DFT results

LuAgTe2 (space group P-3m1) by r²SCAN+rVV10 shifted to the HSE06 gap → zero-frequency electronic refractive index 3.22, electronic dielectric constant 10.4, n(589 nm) 4.25, birefringence Δn at long wavelengths 0.045, optical anisotropy Δn (589 nm) 0.083, direct-transition absorption onset at α = 1 × 10⁴ cm⁻¹ 2.00 eV
rutile tantalum(IV) oxide by r2SCAN → ε_2 at 0.5 eV excluding the intraband (Drude) term 2.3, ε_2 at 0.75 eV excluding the intraband (Drude) term 0.64, ε_2 at 1 eV excluding the intraband (Drude) term 0.68, ε_2 at 1.25 eV excluding the intraband (Drude) term 0.77, ε_2 at 1.5 eV excluding the intraband (Drude) term 1.1, ε_2 at 2 eV excluding the intraband (Drude) term 1.1
GdFeO3-type barium zirconium trisulfide by RPBE → electronic dielectric constant 9.08
Ni3V2Se8 (space group Pbam, no. 55) by r2SCAN → electron effective mass 1.30 m_0
AgBiCr4O14 (space group I4, no. 79) by r2SCAN → E_hull 0.0 meV atom⁻¹, cohesive energy (E_coh) 4.54 eV atom⁻¹, ρ_calc 4.24 g cm⁻³, SOC-corrected formation energy -1.571 eV atom⁻¹
xenon (space group Fm-3m, no. 225) by r²SCAN+D3(BJ) → electron effective mass 0.40 m_0
YAu2Zn3 (space group P6/mmm, no. 191) by r2SCAN → resistivity × MFP, worst axis 19.1 ×10⁻¹⁶ Ω m²
wakefieldite (yttrium vanadate), -3% biaxial strain parallel to (001) by r2SCAN → lattice constant a 6.915 Å, unit-cell parameter c 6.405 Å, ρ_calc 4.421 g cm⁻³, nearest-neighbor distance averaged over all atoms 1.785 Å, d_min(Y–first shell) 2.224 Å, longest center-to-vertex distance in the Y coordination polyhedron 2.463 Å; vs lab value: unstrained YVO4 (I41/amd): density = 4.22 g/cm³ (298 K); unstrained YVO4 (zircon type, I41/amd): a = 7.123, c = 6.292 Å
Ca3ZnO4 (space group Cmmm, no. 65), uniaxial [001] strain of -2.4%, laterally clamped by mTASK → calculated lowest direct bandgap 5.265 eV
Mo2GaC MAX phase (space group P63/mmc, no. 194), -2% uniaxial strain parallel to [1-100] by HSE06 → lowest optical-branch frequency at the BZ center (negative for an imaginary mode) 79.83 1/cm
HfZrTiNi3PdAs4 (space group Pm, no. 6) by r2SCAN → average Bader volume per Hf atom 13.4 Å³, average Bader volume per Zr atom 13.4 Å³, average Bader volume per Ti atom 10.6 Å³, average Bader volume per Ni atom 12.8 Å³, average Bader volume per Pd atom 17.7 Å³, average Bader volume per As atom 20.4 Å³
Pb2Ti4O9F2 (space group C2/m), at 300 K by r2SCAN → κ_L,a 1.6 W m⁻¹ K⁻¹, lattice thermal conductivity κ_l in the b direction 2.9 W m⁻¹ K⁻¹, κ_ph ∥ c 1.6 W m⁻¹ K⁻¹
MoNi3Al2 (space group P4/mmm, no. 123) by BEEF-vdW → bulk modulus B 178 GPa
ScGaAl2N4 (space group Cm, no. 8) by r2SCAN → directionally averaged hole effective mass (harmonic mean) 2.186 m_0, polycrystalline shear modulus in the Voigt-Reuss-Hill approximation 86.08 GPa, aggregate Young's modulus Y (VRH) 223.6 GPa, VRH Poisson's ratio 0.299, aggregate compressional wave velocity V_P 8.655 km/s
CaPdSn (space group P-62m, no. 189) by r2SCAN → ε_2 at 3 eV excluding the intraband (Drude) term 8.9, ε_2 at 5 eV excluding the intraband (Drude) term 6.2
Fm-3m PbTe(100) on Fm-3m CaS(100) by r²SCAN+rVV10 with HSE06 band edges → valence band offset ΔE_v (positive if lower in the substrate) 1.13 eV